Simulation summary

Q: What does DFT (r2SCAN) give for Bi2OS2 (space group Cmc21)?
A: The hole effective mass along b is 0.56 mₑ, the c-axis hole mass m_h,c is 0.69 mₑ and the hole effective mass along the a axis is 0.84 mₑ.

Q: What does DFT (r2SCAN) give for LaNi2Al3 (space group Cmcm)?
A: The ω_p is 3.22 eV, the rms band velocity at the Fermi level is 4.02 ×10⁵ m/s, the resistivity–mean free path product (ρλ) is 20.7 ×10⁻¹⁶ Ω m², the minimum unscreened plasma frequency is 2.89 eV, the largest intraband plasma frequency is 3.77 eV and the ρλ along the most favorable axis is 15.9 ×10⁻¹⁶ Ω m².

Task: estimate the DFT-PBEsol result for MoGaSb (space group I4mm) (in the unit cell of MoAlSb).
Answer: basal-plane ρλ 72.33 10⁻¹⁶ Ω m² and bulk resistivity × MFP, c direction 47.54 10⁻¹⁶ Ω m²

Q: What does DFT (r2SCAN) give for LaFeN3 (space group C2/m)?
A: The B/G is 4.87, the longitudinal acoustic velocity is 4.70 km/s, the transverse wave speed c_T is 1.89 km/s, the average acoustic velocity is 2.14 km/s, the Θ_D is 253 K and the minimum lattice thermal conductivity κ_min is 0.74 W/m·K.

Q: What does AM05 give for niobium diphosphide (space group C2/m) ((001) in-plane biaxial strain of +1%)?
A: The volume is 16 Å³ per atom.

Task: estimate the r²SCAN with HSE06 band edges result for a C_{O} center in Y6MoO12 (space group R-3) (18f (0.03, 0.22, 0.4), growth conditions giving the lowest defect formation energy) (remark: further charges may be stable).
Answer: formation energy at the VBM for charge state +4 -5.85 eV and formation energy at the VBM for charge state +3 -3.47 eV

Task: estimate the r²SCAN+U result for CuCdVO4 (space group Cmcm).
Answer: calculated band gap E_g 1.7 eV

Task: estimate the PBEsol+DMFT result for V4ZrS10 (space group P-3m1) ((0001) in-plane biaxial strain of -2%).
Answer: max. long-lived d moment (PM state) 0.536 μ_B, instantaneous d-shell moment (maximum over sites) 1.854 μ_B and ratio of the quasiparticle effective mass to the band mass 1.476

Q: What does DFT (r2SCAN) give for Zr3GeB (space group Cmcm)?
A: The formation enthalpy is -0.7 eV atom⁻¹.

Task: estimate the DFT (LDA) result for VMnCoGe (space group P4mm).
Answer: DOS within ~0.2 eV of E_F 0.814 states/eV per atom and mean magnitude of the group velocity on the Fermi surface 2.069 10⁵ m/s

Q: What does r²SCAN+rVV10 with HSE06 band edges give for P63/mmc YCuO2(10-10) on R-3m NaHoS2(0001) (remark: 4f levels left out)?
A: The valence band offset (film relative to the substrate) is -1.29 eV and the conduction band offset (film relative to the substrate) is -0.469 eV.

Task: estimate the DFT-PBEsol result for Rb2AgSb (space group Cmcm).
Answer: calculated band gap E_g 1.2 eV

Task: estimate the DFT (r2SCAN) result for UGeSe (space group I4/mmm).
Answer: U spin moment magnitude (with SOC) 2.03 μ_B

Task: estimate the DFT (r2SCAN) result for ordered Mg0.8Cd0.2Te (space group I-4) (gap: HSE06, wavelength: 589, thickness: 500).
Answer: calculated E_P at the smallest direct gap 12.28 eV

Task: estimate the DFT (r2SCAN) result for LaYCu2O2Se2 (space group P4mm).
Answer: electric field gradient (EFG) V_zz at copper nuclei 0.76 ×10²¹ V/m², quadrupole asymmetry parameter for copper 0.39, Cu quadrupolar coupling constant C_Q (absolute value) 4.07 MHz, highest nuclear quadrupole resonance frequency of copper 2.08 MHz, electric field gradient (EFG) V_zz at oxygen nuclei -1.36 ×10²¹ V/m² and quadrupole asymmetry parameter for oxygen 0.03

Task: estimate the r²SCAN, for the best-conducting or the mean polarisation result for BaMg2Sn2 (space group P4/nmm) (remark: above a zero of ε1 at 0.98 eV that is too damped to count).
Answer: lowest plasmon energy for the most conductive or the average polarisation 11.17 eV

Q: What does r²SCAN+rVV10 with HSE06 band edges give for F-43m CdS(110) on Cmc21 BaMgF4(010)?
A: The valence band offset (film relative to the substrate) is 4.24 eV and the conduction band offset (film relative to the substrate) is -3.12 eV.

Q: What does r²SCAN+rVV10 give for Pt(111) on Si3N4(10−10) (β-silicon nitride structure) (remark: this method failed its lab check)?
A: The W_sep is 2.24 J/m2, the interfacial work of adhesion (bounded above by 2γ of the metal) is 2.24 J/m2 and the contact angle is 86 deg.

Task: estimate the r²SCAN+rVV10 result for ordered Rb0.5K0.5PbSb (space group P3m1).
Answer: calculated band gap E_g 0.6 eV

Task: estimate the DFT (r2SCAN) result for the Mössbauer hyperfine parameters of 121Sb in AlSnSbO6 (space group P-31c).
Answer: δ(Sb) relative to InSb 8.40 mm/s, quadrupole coupling eQV_zz at the Sb site -1.86 mm/s, electric field gradient (EFG) V_zz at antimony nuclei 4.24 ×10²¹ V/m² and quadrupole asymmetry parameter for antimony 0.00

Q: What does r²SCAN+rVV10 give for C2H14N6O6P2Zn (space group Fdd2)?
A: The hydrostatic pressure coefficient of the energy gap is -13.7 meV/GPa, the calculated bandgap volume deformation potential α_V is 0.42 eV, the calculated volume deformation potential of the minimum direct band gap is 0.42 eV and the hydrostatic bulk modulus is 30.3 GPa.

Task: estimate the r²SCAN+rVV10 shifted to the HSE06 gap result for Rb2Nb3Cl9 (space group C2/m).
Answer: calculated absorption onset energy minus bandgap 0.05 eV, threshold energy for direct absorption of 10 per micrometer 1.61 eV, coefficient of direct absorption for 589 nm light 0.00 per μm and photovoltaic efficiency limit of a 0.5 μm film from direct optical transitions 15.7 %

Task: estimate the r²SCAN+rVV10 with HSE06 band edges result for BaSiF6 (10-10) on an Ag2BaGeS4 (001) substrate.
Answer: valence band offset (film relative to the substrate) -5.63 eV and conduction band offset (film relative to the substrate) 3.06 eV

Q: What does DFT (r2SCAN) give for Zr2TiSe4 (space group C2/m)?
A: The electric field gradient (EFG) V_zz at zirconium nuclei is -5.40 ×10²¹ V/m², the quadrupole asymmetry parameter for zirconium is 0.15, the Zr quadrupolar coupling constant C_Q (absolute value) is 23.0 MHz, the highest nuclear quadrupole resonance frequency of zirconium is 6.86 MHz, the electric field gradient (EFG) V_zz at titanium nuclei is -4.95 ×10²¹ V/m² and the quadrupole asymmetry parameter for titanium is 0.83.